Calculated properties

Task: estimate the r2SCAN result for PtNiFeMo (I-4m2, tetragonal).
Answer: DOS at EF 0.72 per eV per atom

Task: estimate the r2SCAN with HSE06 band edges result for In(i) in corundum-type In2O3 (Δμ at the growth limit of lowest defect ΔHf) (remark: further charges may be stable).
Answer: E_f(q = +3, EF = E_VBM) -5.10 eV, E_f(q = +2, EF = E_VBM) -2.53 eV and E_f(q = 0, EF = E_VBM) 2.85 eV

Q: What does r2SCAN+rVV10 give for HfGe2(021) on LaLuO3(100)?
A: The smallest cross-interface atomic separation is 1.98 Å and the interface dipole is 1.45 eV.

Task: estimate the MN12-SX result for Te4As3PSe2 (Cm, monoclinic).
Answer: calculated minimum direct band gap 0.757 eV